Simulation summary

C2SiTi (P3m1, trigonal) / WC (remark: doubtful) / conduction-band effective mass: 0.27 m_e
In2O4Sr (Fd-3m, cubic) / DFT-r2SCAN / conduction-band effective mass: 0.31 m_e
LuOI (P4/nmm) / r2SCAN+D4 / conduction-band effective mass: 2.02 m_e
xenotime-type O4PSc, biaxially strained by -0.5% in the (001) plane / DFT-PBEsol (remark: doubtful) / conduction-band effective mass: 2.24 m_e
CNNaO (R3m, rhombohedral) / MS2 / conduction-band effective mass: 0.63 m_e
rock-salt BrK / PBE+SOC / conduction-band effective mass: 0.38 m_e; vs expt.: electron mass = 0.71 m_e (rock salt, polaron mass)
CdMg2N2 (P-3m1) / MS2 / conduction-band effective mass: 0.10 m_e
ClNa, at 8 gigapascals / DFT-PBE / conduction-band effective mass: 0.38 m_e
CdPbSe2 (P-4m2) / DFT-PBE / conduction-band effective mass: 0.31 m_e
half-Heusler ScNiSb (F-43m), at 2.5 GPa / DFT-r2SCAN / conduction-band effective mass: 0.79 m_e
AsGa2InP2 (C2, monoclinic) / r2SCAN+rVV10 / conduction-band effective mass: 0.11 m_e
Mg3S2Se (Immm, orthorhombic) / DFT-PBEsol (remark: doubtful) / conduction-band effective mass: 0.32 m_e
Cd2MgSe3 (P3m1), +4.5% uniaxial strain along [1-100] / DFT-PBE / conduction-band effective mass: 0.10 m_e
CI2Lu2 (R-3m, rhombohedral) / r2SCAN+rVV10 / conduction-band effective mass: 0.48 m_e
antifluorite Na2Se (Fm-3m, cubic) / vdW-DF / conduction-band effective mass: 0.26 m_e
RbS2Y (R-3m, rhombohedral) / DFT-PBE / conduction-band effective mass: 0.54 m_e
FLi, [001] axis strained by +1.5%, remaining dimensions unchanged / DFT-PBEsol (remark: doubtful) / conduction-band effective mass: 0.87 m_e
NaSbF6 (Fm-3m), -1.5% uniaxial strain along [111] / TPSS / conduction-band effective mass: 0.97 m_e
BN (F-43m, cubic), biaxially strained by +1% in the (111) plane / DFT-PBE / conduction-band effective mass: 0.39 m_e
BaBe2O4Zn (P-62c, hexagonal) / DFT-r2SCAN / conduction-band effective mass: 0.59 m_e
Mo2S3Se (P21/m, monoclinic) / rev-vdW-DF2 (remark: doubtful) / conduction-band effective mass: 0.60 m_e
8H-CSi (P63mc, hexagonal) / GFN1-xTB (tight binding) / conduction-band effective mass: 0.53 m_e; vs expt.: CSi (α, wurtzite, P63mc): electron mass = 0.6 m_e
cadmoselite (CdSe), at 2 gigapascals / DFT-PBEsol / conduction-band effective mass: 0.06 m_e; vs expt.: CdSe (wurtzite, P63mc) at ambient pressure: electron mass = 0.13 m_e (300 K)